Simulation summary

crystal	symmetry	theory	result
Ti2MnFeIr2Ga2	P-4m2	DFT (r2SCAN)	theoretical fundamental gap including spin–orbit effects 0.00 eV
Li<sub>5</sub>Sc<sub>4</sub>WIr<sub>4</sub>AuSn<sub>5</sub>	I-4	r2SCANh	theoretical fundamental gap including spin–orbit effects 1.41 eV; density 9.84 g cm⁻³; E<sub>compound</sub> − E<sub>competing</sub> phases -20 meV/atom